Task: estimate the DFT (r2SCAN) result for KC2N2I in C2/m.
Answer: unit-cell volume 302.1 Å³ and number of formula units Z 2

Q: What does DFT (PBEsol) give for Co₃Si in I4/mmm?
A: The unit-cell volume (8 atoms) is 82.17 Å³ and the volume per atom is 10.27 Å³.

Task: estimate the MACE-MPA-0 (machine-learned potential) result for LuF3 in P-3c1.
Answer: unit-cell volume 263.6 Å³ and number of formula units Z 6

Q: What does DFT (PBEsol) give for NaCl-type BrK?
A: The unit-cell volume is 278.1 Å³ and the number of atoms in the cell is 8.

Task: estimate the SevenNet-0 (machine-learned potential) result for Nb₂O₅ in Pmmn.
Answer: unit-cell volume (14 atoms) 206.0 Å³ and volume per atom 14.71 Å³

Q: What does DFT (r2SCAN) give for BaBe₃O₄ in P6₃22?
A: The unit-cell volume (16 atoms) is 172.8 Å³ and the volume per atom is 10.80 Å³.

Task: estimate the MACE-MPA-0 (machine-learned potential) result for AsBi₂PSc₄ in P2/m.
Answer: unit-cell volume 184.6 Å³ and number of formula units Z 1

Q: What does DFT (r2SCAN) give for Cu₃O₁₂V₄ in Im3̄?
A: The unit-cell volume is 369.0 Å³ and the number of atoms in the cell is 38.